Calculated properties

Sc-Nb-Ru compound Sc4NbRu5 (space group P4/mmm); r²SCAN; zz component of the Nb electric-field-gradient tensor in its principal axis system: 0.33 ×10²¹ V/m²; niobium electric field gradient (EFG) asymmetry parameter: 0.00; Nb quadrupolar coupling magnitude: 2.53 MHz; highest NQR transition frequency for Nb: 0.422 MHz
ordered IrSn0.5Si0.5 (space group Pmmn); r²SCAN; zz component of the Sn electric-field-gradient tensor in its principal axis system: 9.05 ×10²¹ V/m²; tin electric field gradient (EFG) asymmetry parameter: 0.99; zz component of the Si electric-field-gradient tensor in its principal axis system: 2.55 ×10²¹ V/m²; silicon electric field gradient (EFG) asymmetry parameter: 0.31